DFT results

At the r2SCAN+rVV10 level, non-crystalline AlLaOxNy (Al:La = 77:23, O:N = 76:24) (remark: a learned potential made the glass) shows a vibrational entropy at 300 K of 1.95 k_B per atom and a zero-point energy (ZPE) of 82.4 meV per atom. According to r2SCAN+U, 9R-BaMnO3 (R-3m) has a Cv (T = 50 K) of 17.5 J/(mol K), a Cv (T = 100 K) of 41.5 J/(mol K), a Cv (T = 200 K) of 78.0 J/(mol K), a Cv (T = 298 K) of 97.5 J/(mol K), a Cv (T = 600 K) of 116.5 J/(mol K) and a Cv (T = 1000 K) of 121.5 J/(mol K). According to r2SCAN, harmonic, at constant volume, ZrGaSi (Cmcm) has a C_V(298 K) from r2SCAN harmonic phonons of 68.1 J/(mol K). According to PBEsol+DMFT, ZrTiMnRu (F-43m) has a coefficient of the T-linear term in the electronic heat capacity of 15.248 mJ/(mol K²). According to r2SCAN+rVV10, K2U2TiSe6 (C2/m) has an energy above hull (E_hull) of 33 meV per atom, an E_coh per atom of 4.72 eV/atom, a N(E_F) of 0.23 per eV per atom, a bare linear specific-heat coefficient γ_b of 6.1 mJ/(mol K²), a theoretical density of 5.43 g/cc and a formation energy with SOC of -1.532 eV/atom. According to PBEsol+DMFT, D022 NbAl3 (I4/mmm) (+0.75% shear, axes [100] and [001]) has a coefficient of the T-linear term in the electronic heat capacity of 1.560 mJ/(mol K²). According to r2SCAN meta-GGA, YFe3 (P63/mmc) has a Cv (T = 50 K) of 23.2 J/(mol K), a Cv (T = 100 K) of 62.0 J/(mol K), a Cv (T = 200 K) of 87.6 J/(mol K), a Cv (T = 298 K) of 94.0 J/(mol K), a Cv (T = 600 K) of 98.4 J/(mol K) and a Cv (T = 1000 K) of 99.2 J/(mol K). At the r2SCAN meta-GGA level, BaIrGa2 (P63/mmc) shows an energy above hull (E_hull) of 37 meV per atom, an E_coh per atom of 4.29 eV/atom, a N(E_F) of 0.72 per eV per atom, a bare linear specific-heat coefficient γ_b of 6.76 mJ/(mol K²), a theoretical density of 8.24 g/cc and a formation energy with SOC of -0.578 eV/atom. At the DFT (PBEsol) level, YRhH6 (R-3m) shows a minimum optical phonon frequency ω_min at the Γ point (imaginary modes negative) of 76.50 cm-1, an average linear thermal expansion coefficient at 300 K of 14.84 ×10⁻⁶ K⁻¹, a basal-plane linear expansion coefficient α_⊥ at 300 K of 27.39 ×10⁻⁶ K⁻¹, a linear thermal expansion coefficient parallel to the c axis at 300 K of -10.27 ×10⁻⁶ K⁻¹, a macroscopic Grüneisen parameter at 300 K of 1.509 and a C_p(300 K) of 95.20 J/(mol K). At the r2SCAN meta-GGA level, Y3Rh2PtZn3 (P-62m) shows an energy above hull (E_hull) of 25 meV per atom, an E_coh per atom of 4.53 eV/atom, a N(E_F) of 0.61 per eV per atom, a bare linear specific-heat coefficient γ_b of 12.87 mJ/(mol K²), a theoretical density of 8.39 g/cc and a formation energy with SOC of -0.816 eV/atom. According to r2SCAN meta-GGA, Sr3Pd3Au (C2/m) has an energy above hull (E_hull) of 76 meV per atom, an E_coh per atom of 3.64 eV/atom, a N(E_F) of 0.31 per eV per atom, a bare linear specific-heat coefficient γ_b of 5.04 mJ/(mol K²), a theoretical density of 7.03 g/cc and a formation energy with SOC of -0.623 eV/atom. At the r2SCAN meta-GGA level, ZrSi64 (P-43m) shows an energy above hull (E_hull) of 64 meV per atom, an E_coh per atom of 4.65 eV/atom, a N(E_F) of 0.11 per eV per atom, a bare linear specific-heat coefficient γ_b of 17.6 mJ/(mol K²) and a theoretical density of 2.40 g/cc. According to r2SCAN meta-GGA, Zr4C3N (Pm-3m) has an energy above hull (E_hull) of 0.0 meV per atom, an E_coh per atom of 7.58 eV/atom, a N(E_F) of 0.19 per eV per atom, a bare linear specific-heat coefficient γ_b of 3.52 mJ/(mol K²) and a theoretical density of 6.72 g/cc. At the r2SCAN meta-GGA level, FeB-type TiSi (Pnma) shows an energy above hull (E_hull) of 0.0 meV per atom, an E_coh per atom of 5.47 eV/atom, a N(E_F) of 0.24 per eV per atom, a bare linear specific-heat coefficient γ_b of 1.16 mJ/(mol K²) and a theoretical density of 4.28 g/cc. As measured, it has a density of 4.34 g/cm³ (FeB type). According to r2SCAN meta-GGA, YPd3Cu8 (P3m1) has an energy above hull (E_hull) of 93 meV per atom, an E_coh per atom of 4.17 eV/atom, a N(E_F) of 0.38 per eV per atom, a bare linear specific-heat coefficient γ_b of 10.8 mJ/(mol K²) and a theoretical density of 9.38 g/cc. According to r2SCAN meta-GGA, Y2Mn4Cu3C3 (C2/c) has an energy above hull (E_hull) of 94 meV per atom, an E_coh per atom of 4.81 eV/atom, a N(E_F) of 0.52 per eV per atom, a bare linear specific-heat coefficient γ_b of 14.9 mJ/(mol K²) and a theoretical density of 6.68 g/cc. According to r2SCAN meta-GGA, Y2Zn6In (P-3m1) has an energy above hull (E_hull) of 79 meV per atom, an E_coh per atom of 2.51 eV/atom, a N(E_F) of 0.60 per eV per atom, a bare linear specific-heat coefficient γ_b of 12.69 mJ/(mol K²) and a theoretical density of 6.79 g/cc. According to r2SCAN+rVV10, AgCuCdSnSe4 (I-4) has an energy above hull (E_hull) of 24 meV per atom, an E_coh per atom of 3.26 eV/atom, a N(E_F) of 0.003 per eV per atom, a bare linear specific-heat coefficient γ_b of 0.056 mJ/(mol K²), a theoretical density of 5.78 g/cc and a formation energy with SOC of -0.397 eV/atom. At the PBEsol+DMFT level, Cr6AlGa2C3 (C2/m) shows a coefficient of the T-linear term in the electronic heat capacity of 54.65 mJ/(mol K²). At the r2SCAN meta-GGA level, MgAl10O16 (R3m) shows an equilibrium volume at 300 K of 9.39 A^3/atom, a density at 300 K of 3.60 g/cc, a bulk modulus without zero-point or thermal effects of 208 GPa, a 0 K bulk modulus of 201 GPa, a 300 K bulk modulus of 200 GPa and an isobaric heat capacity at 300 K of 437 J/(mol K). At the PET-OMat, harmonic, on a structure that the potential relaxed and DFT didn't level, Ti2AuGa (I4/mmm) shows a MLIP ratio of the top to the bottom of the first phonon gap (1 if gapless) of 1, a MLIP zero-point energy E_ZPE of 27.7 meV per atom and a S_vib (298 K, MLIP) of 145.2 J/(mol K). At the r2SCAN meta-GGA level, Sc5Sb3S (P63/mcm) shows a Cv (T = 50 K) of 59.4 J/(mol K), a Cv (T = 100 K) of 138.6 J/(mol K), a Cv (T = 200 K) of 195.3 J/(mol K), a Cv (T = 298 K) of 210.6 J/(mol K), a Cv (T = 600 K) of 220.5 J/(mol K) and a Cv (T = 1000 K) of 223.2 J/(mol K). According to r2SCAN+rVV10, non-crystalline Al0.57B0.43O1.5 (remark: a learned potential made the glass) has a vibrational entropy at 300 K of 1.54 k_B per atom and a zero-point energy (ZPE) of 108 meV per atom. According to PBEsol+DMFT, Co3PtN (Pm-3m) ((001) plane strained biaxially by +2%, remaining dimensions unchanged) has a coefficient of the T-linear term in the electronic heat capacity of 99.10 mJ/(mol K²).